{"compound": "diamond cubic Si", "system": "substitutional aluminum next to substitutional indium", "method": "DFT (r2SCAN)", "lowest energy found relative to the nearest pair (charge -2, 3.85 Å apart) [eV]": -0.39, "lowest energy found relative to the nearest pair (charge -2, 4.52 Å apart) [eV]": -0.49, "lowest energy found relative to the nearest pair (charge -2, 5.45 Å apart) [eV]": -0.50}